Simulation summary

Calculations on Na2InGa3I6 (space group C2/m) with r²SCAN+rVV10 yield a unit cell volume of 846.5 Å³ and a number of atoms in the cell of 24. With r²SCAN, we obtain for triclinic Al2As6K2LiNa9 (space group No. 1) a unit cell volume of 477.6 Å³ and a number of formula units Z of 1. With GGA-PBEsol, we obtain for orthorhombic GeLu (space group No. 63) a unit cell volume (Z = 4) of 163.3 Å³. Calculations on Mg2BiI (space group P4/mmm) with WC yield a unit cell volume (4 atoms) of 114.7 Å³. Calculations on tetragonal Ga4MnNi5 (space group No. 123) with GGA-PBEsol yield a unit cell volume (Z = 1) of 118.5 Å³. Calculations on cubic NaNbO3 (space group No. 221) with GGA-PBEsol yield a unit cell volume (5 atoms) of 61.27 Å³. Calculations on 4H-CSi (space group No. 186) with MACE-MPA-0 (machine-learned potential) yield a unit cell volume (8 atoms) of 84.64 Å³. With PBE0, we obtain for B2 FeTi a unit cell volume (2 atoms) of 28.94 Å³. Calculations on monoclinic ordered Ta0.5Nb0.5C (space group No. 8) with PET-MAD-S 1.6 (machine-learned potential) yield a unit cell volume (24 atoms) of 269.3 Å³. With r²SCAN+rVV10, we obtain for C8H24Cl4N2Pb (space group Cmc21) a unit cell volume (Z = 4) of 1671 Å³. With r²SCAN, we obtain for orthorhombic CrS3Y (space group No. 62) a unit cell volume of 381.2 Å³ and a number of atoms in the cell of 20. Calculations on monoclinic ordered TlIn0.5Al0.5Te2 (space group No. 5) with r²SCAN+rVV10 yield a unit cell volume of 566.2 Å³ and a number of atoms in the cell of 16.